Simulation summary

Fe(110) on TaC(001) (rock salt structure)
functional: r2SCAN+rVV10
separation work: 3.40 J/m^2
work of adhesion (lesser of the work of separation and twice the metal surface energy): 3.40 J/m^2
θ_c: 79 deg
equilibrium interface separation d_eq: 2.04 Å

V4SiC2 (Cmcm, no. 63)
functional: r²SCAN
volume-normalised absorption cross-section of a small spherical particle in water over 400–700 nm: 14 μm²/μm³
volume-normalised absorption cross-section of a small spherical particle in water over 700–1350 nm: 4.2 μm²/μm³

CsCl-type RuSi (Pm-3m, no. 221), -2.4% uniaxial strain along [111]
functional: HSE06
minimum optical phonon frequency ω_min at the Γ point (imaginary modes negative): 203.7 cm-1

Y4Hf3O12 (P-1, no. 2), Mg-on-Y substitution (MgY), site 2i at 0.11 0.13 0.4
functional: DD-RSH-CAM
(+/0) level relative to the valence band maximum: 1.95 eV
(+/0) level's depth below the conduction band minimum: 5.42 eV
(0/−) level relative to the valence band maximum: 2.21 eV
(0/−) level's depth below the conduction band minimum: 5.16 eV

YSc2Ag (Immm, no. 71)
functional: r²SCAN
ħω_p (intraband, unscreened): 3.02 eV
minimum unscreened plasma energy over polarizations: 2.57 eV
lowest-energy plasmon: 11.93 eV
quasi-static Q_LSPR (−ε_1/ε_2) at 633 nm: 0.05
absorptance averaged over the solar spectrum in the opaque limit: 43 %
daylight transmittance of a 10 nm film: 33 %

Ga3Al3N5As (Pmm2, no. 25)
functional: SevenNet-0 (machine-learned potential)
remark: doubtful: it relaxed to a cell whose proportions differ from the given one's by over 8%; without LO-TO splitting
highest phonon wavenumber at q = 0 (without LO–TO splitting): 661 cm-1

Ca3Cu2Zn (P4/mmm, no. 123)
functional: r²SCAN
ħω_p (intraband, unscreened): 6.03 eV
lowest-energy plasmon: 11.12 eV
quasi-static Q_LSPR (−ε_1/ε_2) at 633 nm: 0.86
absorptance averaged over the solar spectrum in the opaque limit: 31 %
daylight transmittance of a 10 nm film: 52 %
width of the hyperbolic region: 0.00 eV

NaAsI3 (C2/m, no. 12)
functional: r2SCAN+rVV10
mean Na Bader volume: 10.1 Å3
mean As Bader volume: 24.6 Å3
mean I Bader volume: 51.2 Å3